Calculated properties

Formula  Symmetry  Method  Result
Al$_2$GaMn$_2$Si  No. 99  PET-OMat-S (machine-learned potential)  volume of the conventional unit cell 86.78 Å³; number of formula units Z 1; volume per atom 14.46 Å³
Nb$_5$Rh  No. 12  DFT (r2SCAN)  volume of the conventional unit cell 206.6 Å³; number of formula units Z 2
CuRhSi$_2$Ti  No. 119  DFT (r2SCAN)  unit cell volume 139.5 Å³; number of formula units Z 2
Co$_4$FeHf$_2$Ni$_2$  No. 5  MACE-MPA-0 (machine-learned potential)  cell volume V 234.9 Å³; number of atoms in the cell 18
In₂GaAlO₆  P-6m2, hexagonal  r2SCAN+rVV10  cell volume 111.1 Å³; number of formula units Z 1
CdMg$_3$O$_6$Zn$_2$  No. 1  SevenNet-l3i5+D3(BJ) (machine-learned potential)  cell volume 152.6 Å³; number of formula units Z 1; volume per atom 12.72 Å³
Bi₂FeAlO₆  P4/mmm, tetragonal  PET-OMat-S (machine-learned potential)  unit cell volume (Z = 1) 111.0 Å³
Al3NO7  R3m  PBEsol+D3(BJ)  conventional cell volume (hexagonal axes, 33 atoms) 338.2 Å³
HgPdBr6  C2/m  r2SCAN+rVV10  volume of the conventional unit cell (Z = 2) 446.9 Å³
C$_2$NbSi  No. 156  DFT-PBEsol  cell volume (Z = 2) 97.15 Å³
SeTeZn$_2$  No. 160  PET-MAD-S 1.6+D3(BJ) (machine-learned potential)  volume of the conventional unit cell (hexagonal axes) 301.4 Å³; number of formula units Z 3; volume per atom 25.12 Å³
Hf$_3$O$_8$Si  No. 215  DFT-PBEsol  volume of the conventional unit cell 122.7 Å³; number of formula units Z 1; volume per atom 10.22 Å³
LaAgAuGa2  P4/nmm  DFT-PBEsol  unit cell volume (10 atoms) 204.3 Å³; volume per atom 20.43 Å³
MgZrF$_6$ (magnesium hexafluorozirconate)  No. 149  DFT (r2SCAN)  cell volume (Z = 1) 129.8 Å³
Ag$_3$AlGa$_2$S$_3$Se$_3$  No. 8  rVV10  volume of the conventional unit cell (24 atoms) 563.0 Å³
WP$_2$ (tungsten diphosphide)  No. 205  DFT (r2SCAN)  unit cell volume 207.4 Å³; number of atoms in the cell 12; volume per atom 17.29 Å³